{"formula": "CaGa₂O₄", "sg": "P2₁2₁2₁", "xc": "PBEsol", "volume of the unit cell [Å³]": 322.3, "number of formula units Z": 4, "volume per atom [Å³]": 11.51}
{"formula": "CsBaSb", "sg": "P6₃/mmc", "xc": "vdW-DF-C09", "volume of the unit cell [Å³]": 239.5, "number of formula units Z": 2}
{"formula": "TiSnPtS₆", "sg": "R3", "xc": "vdW-DF-C09", "volume of the unit cell (hexagonal axes, Z = 3) [Å³]": 542.9}
{"formula": "VSn₂S₅Se", "sg": "P3m1", "xc": "HSE06+D3(BJ)", "volume of the unit cell (9 atoms) [Å³]": 186.1}
{"formula": "cubic perovskite PbMoO₃", "sg": "Pm-3m", "xc": "PBE", "volume of the unit cell (Z = 1) [Å³]": 64.92, "volume per atom [Å³]": 12.98}
{"formula": "Na₂SnZrS₄", "sg": "P2/m", "xc": "AM05", "volume of the unit cell (8 atoms) [Å³]": 173.4}
{"formula": "LiBiF4", "sg": "I41/a", "xc": "PBE", "volume of the unit cell (Z = 4) [Å³]": 325.2}
{"formula": "CuPt-ordered Ga2SbAs", "sg": "R3m", "xc": "PBE", "volume of the unit cell (hexagonal axes) [Å³]": 322.3, "number of atoms in the cell": 12}